First-principles data

Crystal  Functional  Remark  Result
largely disordered Ba$_3$Ni in contact with a-HfO$_2$, interfacial oxygen 2 nm⁻²  r2SCAN  a learned potential made the glass  workfunction of the detached gate metal 2.502 eV; unrelaxed interfacial separation energy per unit area 2.659 J m⁻²
Pt3Y on amorphous Al2O3  r2SCAN  a learned potential made the glass  workfunction of the detached gate metal 3.56 eV; unrelaxed interfacial separation energy per unit area 1.85 J m⁻²
crystalline BeNi in contact with a-HfO$_2$, interfacial oxygen 4.5 nm⁻²  r2SCAN  a learned potential made the glass  workfunction of the detached gate metal 4.884 eV; unrelaxed interfacial separation energy per unit area 2.732 J m⁻²
crystalline Ti$_3$Hf in contact with a-HfO$_2$, interfacial oxygen 2 nm⁻²  r2SCAN  a learned potential made the glass  workfunction of the detached gate metal 3.859 eV; unrelaxed interfacial separation energy per unit area 4.414 J m⁻²
crystalline TiWC$_2$ in contact with a-HfO$_2$  r2SCAN  a learned potential made the glass  workfunction of the detached gate metal 3.736 eV; unrelaxed interfacial separation energy per unit area 1.543 J m⁻²
largely disordered Pt3Zr on amorphous ZrO2 with 7 O/nm² between them  r2SCAN  a learned potential made the glass  workfunction of the detached gate metal 5.429 eV